[r²SCAN] rhombohedral MgIr3(SO4)6 (space group R3, No. 146): nearest neighbours (S–O) = 1.44 Å, nearest neighbours (Ir–O) = 1.99 Å, nearest neighbours (Mg–O) = 2.04 Å
[r2SCAN+rVV10] monoclinic SrAlSb2 (space group C2/c, No. 15): nearest neighbours (Al–Sb) = 2.61 Å, nearest neighbours (Sr–Sb) = 3.16 Å
[r2SCAN+rVV10] monoclinic KAlTe2 (space group C2/c, No. 15): nearest neighbours (Al–Te) = 2.61 Å, nearest neighbours (K–Te) = 3.48 Å
[r2SCAN+rVV10] monoclinic La2Se3 (lanthanum(III) selenide) (space group P2_1/m, No. 11): nearest neighbours (La–Se) = 2.86 Å